Computed values

strontium monosilicide (SrSi) in Cmcm, orthorhombic
functional: r2SCAN meta-GGA
E_f: -0.53 eV atom⁻¹